Simulation summary

| Compound | Symmetry | Theory | Absorption coefficient at 589 nm from direct transitions [per μm] | Theoretical maximum power conversion efficiency of a 0.5 μm thick solar cell from direct absorption [%] |
|---|---|---|---|---|
| half-Heusler YPdSb | F-43m | r2SCAN shifted to the HSE06 gap | 31 | 5.6 |